Within r2SCAN meta-GGA, BaGeB$_{2}$Se$_{6}$ (space group #1) (remark: signs depend on the cell's orientation) is found to have a r22 (electronic contribution) of 4.60 pm/V, a r11 (electronic contribution) of 2.24 pm/V, a r53 (electronic contribution) of -2.62 pm/V, a r31 (electronic contribution) of -2.39 pm/V, a r61 (electronic contribution) of -1.75 pm/V and a r13 (electronic contribution) of 0.95 pm/V.